Computed values

* FeS2O6 in P-1: r²SCAN+U C_V at 50 K 31.5 J/(mol K), C_V at 100 K 72.0 J/(mol K), C_V at 200 K 120.6 J/(mol K), C_V at 298 K 150.3 J/(mol K), C_V at 600 K 194.4 J/(mol K), C_V at 1000 K 211.5 J/(mol K)
* W4AgRhAl6 in P-3m1: PBEsol+DMFT γ_el 12.01 mJ/(mol K²)
* Co3Ag2Cu2 in R3m: PBEsol+DMFT γ_el 101.43 mJ/(mol K²)
* Nb₂MoGa₂(100) surface in #127, 13.5 Å thick film: PBEsol+DMFT γ_el 10.160 mJ/(mol K²)
* Cs3In2PuBr9 in C2/m: r²SCAN+rVV10 energy above the convex hull 56 meV atom⁻¹, cohesive energy E_c 3.25 eV/atom, DOS at the Fermi level 0.21 per eV per atom, unrenormalized Sommerfeld coefficient γ_0 7.3 mJ/(mol K²), calculated density 4.59 g/cm3, formation energy E_f calculated with spin–orbit coupling (SOC) -1.598 eV/atom
* Mn₃Cu in #221: PBEsol+DMFT γ_el 49.16 mJ/(mol K²)
* AgHg₂AlTe₄ in #121: r²SCAN+rVV10 phonon contribution to the entropy (T = 50 K) 96.8 J/(mol K), phonon contribution to the entropy (T = 100 K) 188.8 J/(mol K), phonon contribution to the entropy (T = 200 K) 308.0 J/(mol K), phonon contribution to the entropy (T = 298 K) 383.2 J/(mol K), phonon contribution to the entropy (T = 600 K) 520.0 J/(mol K), phonon contribution to the entropy (T = 1000 K) 621.6 J/(mol K)
* tolbachite (CuCl2) in C2/m: r²SCAN+rVV10 C_V at 50 K 23.4 J/(mol K), C_V at 100 K 45.3 J/(mol K), C_V at 200 K 63.9 J/(mol K), C_V at 298 K 69.3 J/(mol K), C_V at 600 K 73.5 J/(mol K), C_V at 1000 K 74.4 J/(mol K); vs experimental value: heat capacity 71.88 J/(mol K) (298 K)